At the DFT-r2SCAN level, Ta4AgSe2 (I4/mmm) shows a unit-cell volume (Z = 2) of 257.2 Å³.
According to HSEsol, Sn4CdTe5 (I4/mmm) has a unit-cell volume (Z = 2) of 603.3 Å³.
At the DFT-r2SCAN level, Y4OTe5 (C2/m) (remark: doubtful: it relaxed to a cell whose proportions differ from the given one's by over 8%) shows a unit-cell volume (20 atoms) of 772.0 Å³.
According to PET-MAD-S 1.6 (machine-learned potential), PbAu6Sr2 (Fm-3m) has a unit-cell volume of 901.1 Å³ and a number of atoms in the cell of 36.